DFT results

When BaMg30MnO32 (P4/mmm) is calculated with r²SCAN+U, the n(Ba 5p) per atom summed over filled states is 5.6, the centroid of the occupied Ba 5p PDOS (E$_{VBM}$ = 0) is -10.69 eV, the n(Mn 3d) per atom summed over filled states is 5.2, the centroid of the occupied Mn 3d PDOS (E$_{VBM}$ = 0) is -2.61 eV, the n(O 2p) per atom summed over filled states is 5.5 and the centroid of the occupied O 2p PDOS (E$_{VBM}$ = 0) is -3.75 eV.

When C$_{21}$H$_{14}$ClFO$_{2}$ (P$\bar{1}$) is calculated with r²SCAN+rVV10, the n(C 2p) per atom summed over filled states is 2.8, the centroid of the occupied C 2p PDOS (E$_{VBM}$ = 0) is -4.71 eV, the n(H 1s) per atom summed over filled states is 0.7, the centroid of the occupied H 1s PDOS (E$_{VBM}$ = 0) is -5.68 eV, the n(O 2p) per atom summed over filled states is 4.5 and the centroid of the occupied O 2p PDOS (E$_{VBM}$ = 0) is -3.80 eV.

When Rb2HgPdF6 (Fm-3m) is calculated with r2SCAN, the n(F 2p) per atom summed over filled states is 5.7 and the centroid of the occupied F 2p PDOS (E$_{VBM}$ = 0) is -4.14 eV.

We ran r2SCAN on the Sm-Co-Ga compound SmCo₃Ga₂ (P6/mmm) and found that its n(Ga 4p) per atom summed over filled states is 2.4 and its band center ε_4p − E$_{F}$ of occupied Ga states is -3.55 eV.